Calculated properties

| formula | symmetry | theory | density [g/cm³] | energy above competing phases [meV/atom] | cohesive energy [eV/atom] |
|---|---|---|---|---|---|
| Ca12CoMn3Zr16O48 | P1 | r2SCAN | 4.59 | 49 | 6.73 |